Mg3MoN4 (P-1)
functional: PBEsol
calculated direct band gap: 1.53 eV

C14H14N2O4S (P-1, no. 2)
functional: HSE06
calculated direct band gap: 2.82 eV
calculated band gap with SOC: 2.78 eV

ScSe2Tl (R-3m, no. 166)
functional: HSE06
calculated direct band gap: 1.94 eV
calculated band gap with SOC: 0.88 eV
calculated direct band gap with SOC: 1.87 eV

Be4N7Nb4 (P63/m, no. 176)
functional: HSE06
calculated direct band gap: 0.68 eV
calculated band gap with SOC: 0.67 eV

GeTcO4 (P2/c)
functional: HSE06
calculated direct band gap: 2.90 eV

Br4GeTl2 (C2/m, no. 12)
functional: HSE06
calculated direct band gap: 2.19 eV
calculated band gap with SOC: 2.09 eV
calculated direct band gap with SOC: 2.09 eV

LiZr2N3 (Cmcm)
functional: HSE06
calculated direct band gap: 1.35 eV
calculated band gap with SOC: 1.34 eV
mass density: 4.67 g/cc
ΔE vs. competing phases: 110 meV/atom

HfKLiTe3 (P21/m, no. 11)
functional: r2SCAN+rVV10
calculated direct band gap: 0.72 eV
calculated band gap with SOC: 0.47 eV

CsInMo2O8 (P-3m1)
functional: HSE06
calculated direct band gap: 5.75 eV
calculated band gap with SOC: 5.75 eV

Te2Se (P63mc)
functional: HSE06
calculated direct band gap: 0.85 eV
calculated band gap with SOC: 0.41 eV
calculated direct band gap with SOC: 0.49 eV

NaYIn2Br6 (R3)
functional: r2SCAN+rVV10
calculated direct band gap: 3.49 eV

PrScTe4Tl2 (P2/m, no. 10)
functional: HSE06
remark: 4f levels left out
calculated direct band gap: 0.71 eV

MgO3Si (Pbcn, no. 60)
functional: GW (G0W0@r2SCAN)
calculated direct band gap: 8.31 eV
Z factor at the valence band edge: 0.81
Z(CBM): 0.87
observed: MgO3Si (enstatite, Pbca): band gap = 8.8 eV (300 K, normal-incidence specular reflectance)

As2CuO7Sc (C2, no. 5)
functional: HSE06
calculated direct band gap: 2.36 eV
calculated band gap with SOC: 2.11 eV

AsS4Tl3 (Pnma, no. 62), structure relaxed with r2SCAN+rVV10
functional: mBJ
calculated direct band gap: 1.98 eV
observed: band gap = 1.8 eV

CoCr3(PO4)4 (Pm)
functional: HSE06
calculated direct band gap: 2.25 eV